Calculated properties

formula & symmetry & theory & energy spacing of the two uppermost valence bands [eV] \\
\hline
C$_5$H$_9$Br$_3$O$_2$ & P2$_1$/m, No. 11 & r2SCAN+rVV10 & 0.00 \\
Bi2Hg3S2Cl8 & C2/m & r2SCAN+rVV10 & 0.01 \\
δ-AlLiO$_2$ & - & DFT-r2SCAN & 0.00 \\
ScCuRa$_2$O$_4$ & P4/mmm, No. 123 & DFT-r2SCAN & 0.00 \\
Ti$_3$PtSr$_4$O$_{12}$ & P4/m, No. 83 & DFT-r2SCAN & 0.31 \\
CdHoNaCl$_6$ & P$\bar{3}$1c, No. 163 & r2SCAN+rVV10 & 0.00 \\
Na3DyBi2S6 & C2/m & DFT-r2SCAN & 0.41 \\
ordered In$_{0.5}$Ga$_{0.25}$Al$_{0.25}$Te & C2, no. 5 & r2SCAN+rVV10 & 0.09 \\